Simulation summary

orthorhombic SrIn2O4 (space group Pnma), In vacancy (VIn), site 4c at 0.07 0.25 0.39 by r2SCAN with HSE06 band edges (remark: further charges may be stable) => zero phonon line (electron capture at charge +1) 2.05 eV, relaxation energy (electron capture at charge +1) 2.45 eV
triclinic C15H10Cl2O (space group P-1), H vacancy (VH), site 2i at 0.39 0.85 0.26 by r2SCAN+rVV10 with HSE06 band edges (remark: further charges may be stable) => zero phonon line (electron capture at charge +1) 2.16 eV, relaxation energy (electron capture at charge +1) 0.29 eV, mean phonon energy (electron capture at charge +1) 85 meV, emission peak if radiative (electron capture at charge +1) 1.87 eV, emission width at 300 K (electron capture at charge +1) 0.38 eV
orthorhombic SrSnO3 (space group Imma), substitutional Li impurity at the Sr site (LiSr) by HSE06 (remark: The perfect crystal gains by a distortion that a defect or a carrier set off in another calculation, so it is probably unstable at 0 K, and these numbers are for the undistorted form) => zero phonon line (electron capture at charge 0) 2.80 eV, relaxation energy (electron capture at charge 0) 1.26 eV, mean phonon energy (electron capture at charge 0) 50 meV, lower bound on the Huang Rhys factor (electron capture at charge 0) 25.4, classical barrier to nonradiative capture (electron capture at charge 0) 0.47 eV, emission peak if radiative (electron capture at charge 0) 1.54 eV
rhombohedral CaY2ZrO6 (space group R3), substitutional Co impurity at the Zr site (CoZr) by r2SCAN with HSE06 band edges (remark: further charges may be stable) => zero phonon line (hole capture at charge -2) 3.18 eV, relaxation energy (hole capture at charge -2) 1.04 eV, mean phonon energy (hole capture at charge -2) 54 meV, lower bound on the Huang Rhys factor (hole capture at charge -2) 19.1, emission peak if radiative (hole capture at charge -2) 2.14 eV